Simulation summary

Crystal, Symmetry, System, Functional, Remark, Surface ionization energy [eV]
paratellurite (TeO2), -, "(101)-oriented surface, top layer Te, then O, from the bulk band edges", r2SCAN meta-GGA, -, 6.5
YBO2Te, Cmc21, "(100) surface, ending in YBO2Te over YBO2Te, from the bulk band edges", HSE06 hybrid DFT, -, 4.5
(112) Sr2Cu3O4Cl2 surface, #139, "top layer Cu2O2, then Sr, from the bulk band edges", HSE06 hybrid DFT, -, 4.8
CuHg2AlTe4, Pmn21, (110) surface, r2SCAN meta-GGA, -, 5.1
(11-23) ilmenite-type AgSbO3 surface, -, -, r2SCAN meta-GGA, -, 6.3
(010) SnGeSi surface, #74, "4.2 Å film, hydrogen-capped", DFT-LDA, -, 4.2
Ca2Mg2As3, C2/m, "(10-1) surface, ending in Mg over CaAs2, from the bulk band edges", HSE06 hybrid DFT, -, 3.8
Ba2SH2, P-3m1, "(11-20) surface, 8.9 Å film", r2SCAN meta-GGA, -, 4.0
(100) spinel Tm2MgSe4 surface, -, "top layer half a plane of Mg, then Tm2Se4, from the bulk band edges", HSE06 hybrid DFT, 4f levels left out, 6.0
Al2VO4, P4122, (110) surface, r²SCAN+U, -, 3.8
Y2MoO6, C2/c, "(100) surface, ending in O over O and Y, from the bulk band edges", HSE06 hybrid DFT, -, 6.9
BaNi(SO4)2, C2/m, "(100) surface, ending in O over O, from the bulk band edges", HSE06 hybrid DFT, -, 8.8